{"compound": "PdCo", "space_group": "No. 166", "method": "PET-OMat-S (machine-learned potential)", "unit cell volume (hexagonal axes) [Å³]": 80.18, "number of atoms in the cell": 6, "volume per atom [Å³]": 13.36}